Calculated properties

r2SCAN gives W2Ni5Ir2 (P-1) a maximum ρλ over the transport axes of 16.4 ×10⁻¹⁶ Ω m².
r2SCAN predicts that Sc8P4S3 (C2/m) has a maximum ρλ over the transport axes of 29.0 ×10⁻¹⁶ Ω m².
r2SCAN predicts that Zn3Ru4 (I4/mmm, #139) has a maximum ρλ over the transport axes of 37.3 ×10⁻¹⁶ Ω m².
r2SCAN gives Pd2RhSe4 (P-1) a maximum ρλ over the transport axes of 25.6 ×10⁻¹⁶ Ω m².